Computed values

According to r²SCAN, Ti₄Ni₄Si₇ [I4/mmm] has an average Bader charge of Ti of 1.30 e, an average Bader charge of Ni of -0.69 e and an average Bader charge of Si of -0.35 e.
According to r2SCAN+U, Ba₄CoTa₁₀O₃₀ [Imm2] has an average Bader charge of Ba of 1.65 e, an average Bader charge of Co of 1.42 e, an average Bader charge of Ta of 3.06 e and an average Bader charge of O of -1.29 e.
At the r²SCAN level, HfCrB₄ [Cmmm] shows an average Bader charge of Hf of 1.89 e, an average Bader charge of Cr of 0.86 e and an average Bader charge of B of -0.69 e.
At the r2SCAN+rVV10 level, C₇H₆Cl₂N₂O [P2₁/c] shows an average Bader charge of C of 0.25 e, an average Bader charge of H of 0.27 e, an average Bader charge of O of -1.25 e, an average Bader charge of N of -0.82 e and an average Bader charge of Cl of -0.24 e.
At the r2SCAN+rVV10 level, LaCuTe₂ [P2₁/c] shows an average Bader charge of La of 1.70 e, an average Bader charge of Cu of 0.18 e and an average Bader charge of Te of -0.94 e.
At the r²SCAN level, SrNiGaGe2 [I-4m2] shows an average Bader charge of Sr of 1.35 e, an average Bader charge of Ni of -0.26 e, an average Bader charge of Ga of 0.20 e and an average Bader charge of Ge of -0.64 e.
According to r²SCAN, Ti2Pd3Au6 [C2/m] has an average Bader charge of Ti of 1.62 e, an average Bader charge of Pd of -0.21 e and an average Bader charge of Au of -0.44 e.
According to r²SCAN, Ca₂Ir₃PdAs₄ [P-4m2] has an average Bader charge of Ca of 1.44 e, an average Bader charge of Ir of -0.75 e, an average Bader charge of Pd of -0.26 e and an average Bader charge of As of -0.09 e.
According to r2SCAN+rVV10, TlMgBr₃ [Pnma] has an average Bader charge of Tl of 0.70 e, an average Bader charge of Mg of 1.71 e and an average Bader charge of Br of -0.81 e.
At the r²SCAN level, Mg₅Au₂Zn [Pbam] shows an average Bader charge of Mg of 1.52 e, an average Bader charge of Au of -2.77 e and an average Bader charge of Zn of -2.06 e.
According to r2SCAN+rVV10, K₂Ag₂PuTe₄ [C2/m] has an average Bader charge of K of 0.80 e, an average Bader charge of Ag of 0.08 e, an average Bader charge of Pu of 1.62 e and an average Bader charge of Te of -0.84 e.
According to r²SCAN, Ba₂Sr₅Ca₄ [C2/m] has an average Bader charge of Ba of 0.42 e, an average Bader charge of Sr of 0.65 e and an average Bader charge of Ca of -1.03 e.
At the r²SCAN level, BaZnOS [Cmcm] shows an average Bader charge of Ba of 1.52 e, an average Bader charge of Zn of 1.06 e, an average Bader charge of O of -1.39 e and an average Bader charge of S of -1.20 e.
At the r2SCAN+rVV10 level, C7H8BrNO [P-1] shows an average Bader charge of C of 0.24 e, an average Bader charge of H of 0.12 e, an average Bader charge of O of -1.23 e, an average Bader charge of N of -1.35 e and an average Bader charge of Br of -0.09 e.
According to r²SCAN, Sc₂AsS [R-3m] has an average Bader charge of Sc of 1.66 e, an average Bader charge of As of -1.77 e and an average Bader charge of S of -1.55 e.
At the r2SCAN+U level, Na₄Fe₂(PO₄)₃ [R-3c] shows an average Bader charge of Na of 0.90 e, an average Bader charge of Fe of 1.84 e, an average Bader charge of P of 3.87 e and an average Bader charge of O of -1.57 e.
At the r²SCAN level, YbFeNiGe2 [I-4m2] shows an average Bader charge of Yb of 1.46 e, an average Bader charge of Fe of 0.19 e, an average Bader charge of Ni of -0.33 e and an average Bader charge of Ge of -0.66 e.
According to r²SCAN, LaPd₂Pt₃ [P6/mmm] has an average Bader charge of La of 1.78 e, an average Bader charge of Pd of -0.20 e and an average Bader charge of Pt of -0.46 e.
According to r2SCAN+rVV10, AgHg2RhF8 [P2/m] has an average Bader charge of Ag of 0.82 e, an average Bader charge of Hg of 1.34 e, an average Bader charge of Rh of 1.69 e and an average Bader charge of F of -0.65 e.
According to r²SCAN, Rb₂ThF₇ [C2/c] has an average Bader charge of Rb of 0.92 e, an average Bader charge of Th of 3.03 e and an average Bader charge of F of -0.70 e.
At the r²SCAN level, K₃U₂TiS₆ [C2/m] shows an average Bader charge of K of 0.80 e, an average Bader charge of U of 1.98 e, an average Bader charge of Ti of 1.57 e and an average Bader charge of S of -1.32 e.
At the r2SCAN+rVV10 level, β-glycine (C₂H₅O₂N) shows an average Bader charge of C of 1.02 e, an average Bader charge of H of 0.34 e, an average Bader charge of O of -1.29 e and an average Bader charge of N of -1.18 e.
According to r²SCAN, Sc₄SnSiN [Cmcm] has an average Bader charge of Sc of 1.55 e, an average Bader charge of Sn of -2.05 e, an average Bader charge of Si of -2.17 e and an average Bader charge of N of -1.98 e.
According to r2SCAN+rVV10, C10H10Cl2N2OS [P-1] has an average Bader charge of C of 0.27 e, an average Bader charge of H of 0.17 e, an average Bader charge of O of -1.23 e, an average Bader charge of N of -1.33 e, an average Bader charge of S of 0.03 e and an average Bader charge of Cl of -0.28 e.
At the r²SCAN level, Na₂BaPtH₈ [P-3m1] shows an average Bader charge of Na of 0.84 e, an average Bader charge of Ba of 1.53 e, an average Bader charge of Pt of 0.01 e and an average Bader charge of H of -0.40 e.
At the r²SCAN level, Sc4CS2 [Cmmm] shows an average Bader charge of Sc of 1.45 e, an average Bader charge of C of -2.31 e and an average Bader charge of S of -1.75 e.
At the r²SCAN level, La₂RuIn [Amm2] shows an average Bader charge of La of 1.09 e, an average Bader charge of Ru of -1.25 e and an average Bader charge of In of -0.93 e.
According to r²SCAN, Sc₂Mn₃Ni [C2/m] has an average Bader charge of Sc of 1.44 e, an average Bader charge of Mn of -0.52 e and an average Bader charge of Ni of -1.33 e.
According to r2SCAN+rVV10, AgNb4S8 [R3m] has an average Bader charge of Ag of 0.41 e, an average Bader charge of Nb of 1.68 e and an average Bader charge of S of -0.89 e.
At the r2SCAN+rVV10 level, Cu₂GeTe₂ [C2/c] shows an average Bader charge of Cu of 0.16 e, an average Bader charge of Ge of 0.36 e and an average Bader charge of Te of -0.34 e.
At the r²SCAN level, Ba₃La₂Ge₄ [P2₁/c] shows an average Bader charge of Ba of 1.16 e, an average Bader charge of La of 1.38 e and an average Bader charge of Ge of -1.56 e.
According to r²SCAN, MgTiRh₂ [Fm-3m] has an average Bader charge of Mg of 1.59 e, an average Bader charge of Ti of 1.51 e and an average Bader charge of Rh of -1.55 e.